First-principles data

formula; symmetry; case; method; remark; result; measured
PtAs2; Pa-3; O on As's site, in the growth that favours it most; r2SCAN with HSE06 band edges; further charges may be stable; defect formation energy at mid-gap 1.32 eV; -
B-Ta2O5; -; -; PBEsol; -; "minimum optical phonon frequency ω_min at the Γ point (imaginary modes negative) 82.26 cm^-1; direction-averaged optical dielectric constant 5.664; orientationally averaged refractive index in the long-wavelength limit 2.380"; Ta2O5 (phase not stated): electronic permittivity 4.84 (from refractive index squared), refractive index 2.24 (single crystal, at 514.5 nm)
K2RuO2F4; C2/m; -; r2SCAN + spin-orbit coupling; -; "magnitude of the valence-band spin splitting 0.00 meV; valence-band spin-splitting strength αv 0.00 eV Å; spin-orbit-induced spin splitting in the conduction band 0.00 meV; conduction-band spin-splitting coefficient α 0.00 eV Å"; -
H10 Mg3 Na4; I4/mmm; -; r2SCAN; -; calculated E_gap 3.6 eV; -